Computed values

Calculations on HfS6TiZr (No. 156) with HSE06+D3(BJ) yield a calculated smallest direct gap of 1.069 eV and a hole mass (harmonic mean over directions) of 0.552 m_e.

With TM, we obtain for BiO4Sb (No. 88) a formation energy of -1.46 eV/atom.

Calculations on Hg3Mg5S7Se (No. 156) with r2SCAN yield a volume of 24.3 Å³/atom.

With r2SCAN+rVV10, we obtain for a-(SnO2)0.788(In2O3)0.17(Ga2O3)0.042 (remark: a learned potential made the glass) a density of 6.57 g/cm³.

With r2SCAN, we obtain for Ba2O7V2 (No. 2) a shear modulus of 21.4 GPa, a Young's modulus of 55.7 GPa, a Poisson ratio of 0.30, a density of 4.50 g/cm³, a hydrostatic bulk modulus of 44.4 GPa and a universal anisotropy index of 2.1.

Calculations on Br on the Se site (BrSe) in Rb2Se2 (No. 189) (Wyckoff position 4h (1/3, 2/3, 0.2)) with r2SCAN+rVV10 with HSE06 band edges (remark: further charges may be stable) yield a unpaired electrons (charge 0) of 1 and a unpaired electrons (charge -1) of 0.00.

Calculations on amorphous As15Se51Te34 with r2SCAN with HSE06's shift (remark: a learned potential made the glass) yield a refractive index at 1550 nm of 3.435.

Calculations on Pt2Zn2Zr (No. 139) with r2SCAN yield a plasma frequency of 5.24 eV, a rms Fermi velocity of 6.55 ×10⁵ m/s, a resistivity times mean free path of 12.5 ×10⁻¹⁶ Ω m², a lowest plasma frequency of 3.89 eV, a highest plasma frequency of 5.80 eV and a resistivity times mean free path along best axis of 10.3 ×10⁻¹⁶ Ω m².